Calculated properties

Ca1 Co2 Y4 in P-3m1, trigonal was studied in DFT-r2SCAN, where its total magnetic moment equals 4.11 μB/formula unit. Au2 Be2 Sr1 in I4/mmm, tetragonal was studied in DFT-r2SCAN, where its total magnetic moment per formula unit equals 0.00 μB. Re1 S3 Se1 W1 in P3m1, trigonal was studied in PBE+D3(BJ), where its total magnetic moment per formula unit equals 0.49 μB. Within DFT-r2SCAN, pyrochlore Tl2Mn2O7 is found to have a total magnetic moment of 5.98 μB per formula unit. Fe6 Si6 Zr1 in P6/mmm, hexagonal was studied in DFT-PBEsol, where its magnetic moment equals 0.00 μB per formula unit. Within DFT-r2SCAN, Bi2 Ge11 Hf24 O96 Zr11 in P1, triclinic is found to have a total magnetic moment of 0.00 μB per formula unit. Within WC, Co1 Mn1 Rh1 Ti1 in F-43m, cubic is found to have a total magnetic moment per formula unit of 4.84 μB. U7Pb2B10 in P-3m1 was studied in DFT-PBE, where its total magnetic moment equals 1.92 μB/formula unit. N6 Sc5 Ti1 in C2/m, monoclinic was studied in revTPSS, where its net magnetic moment equals 0.00 μB/formula unit. Within DFT-PBEsol, TiGeAs in P4/nmm is found to have a net magnetic moment of 0.00 μB/formula unit. Within PBEsol+U, Br2 Cl4 Cs1 Mn1 Na1 in I-4m2, tetragonal (remark: another spin order may be lower) is found to have a total magnetic moment per formula unit of 3.00 μB. Within DFT-r2SCAN, As3 Cl2 Li1 O4 in P1, triclinic is found to have a total magnetic moment per formula unit of 0.00 μB. In2 Ni2 Sc1 in P-3m1, trigonal was studied in DFT-r2SCAN, where its total magnetic moment per formula unit equals 0.00 μB. O2 Sc1 Sr1 in C2/m, monoclinic was studied in DFT-r2SCAN, where its net moment equals 0.03 μB/formula unit. Within revTPSS, Mn1 Se4 Zn3 in P-43m, cubic (remark: other calculations of this phase find no net moment) is found to have a total spin moment of 5.00 μB per formula unit. Within DFT (LDA), rutile-type nickel(II) fluoride (remark: in its own antiferromagnetic order) is found to have a total spin moment of 0.00 μB/formula unit. Within DFT-PBE, Ge1 Ru4 Sn1 in P-6m2, hexagonal (remark: another spin order may be lower) is found to have a magnetic moment of 1.41 μB/formula unit. Within r2SCAN+U, Cr1 La2 O4 in I4/m, tetragonal is found to have a total magnetic moment per formula unit of 0.00 μB. Na1 O6 Sc1 Se2 in Pnma, orthorhombic was studied in DFT-r2SCAN, where its total magnetic moment equals 0.00 μB per formula unit. kagome CsTi3Bi5 was studied in BEEF-vdW, where its magnetic moment equals 0.00 μB per formula unit. C15 YbPt2 was studied in DFT-r2SCAN, where its magnetic moment equals 0.00 μB per formula unit. Within DFT-PBEsol, Al1 Au3 Mn2 in P4mm, tetragonal (remark: another spin order may be lower) is found to have a net magnetic moment of 8.02 μB per formula unit. Ga1 La2 Ni1 Se5 in Cmc21, orthorhombic was studied in DFT-r2SCAN, where its total spin moment equals 0.00 μB/formula unit. Within DFT-PBEsol, Ni3 Pd1 in Fmmm, orthorhombic (remark: another spin order may be lower) is found to have a total spin moment per formula unit of 2.32 μB. Cu5 Mn4 O8 in C2/m, monoclinic was studied in DFT-r2SCAN (remark: the magnetic order is undecided), where its net magnetic moment equals 0.00 μB/formula unit. cobalt monogermanide (CoGe) in Pm-3m, cubic was studied in DFT-r2SCAN, where its total spin moment per formula unit equals 0.89 μB. As1 Au1 Co1 in P-62m, hexagonal was studied in DFT-r2SCAN (remark: doubtful: the run may have ended in a false, metastable or unconverged electronic or spin state; another spin order may be lower), where its total spin moment per formula unit equals 1.55 μB. B4 Fe1 W3 in Pc, monoclinic was studied in DFT-PBEsol (remark: another spin order may be lower), where its magnetic moment equals 0.87 μB/formula unit. Within DFT-r2SCAN, C8 Lu1 O8 Zr12 in R-3m, rhombohedral is found to have a net magnetic moment of 0.00 μB/formula unit. ZnTiNb2O8 in C2/c was studied in r2SCAN+rVV10, where its net magnetic moment per f.u. equals 0.00 Bohr magnetons. Within r2SCAN+U, BaYMn2O5 in P4/nmm is found to have a magnetic moment of 0.00 μB/formula unit. Within DFT (LDA), Fe2 Sb1 Te1 in P-6m2, hexagonal (remark: other calculations of this phase find no net moment) is found to have a total magnetic moment of 2.31 μB per formula unit.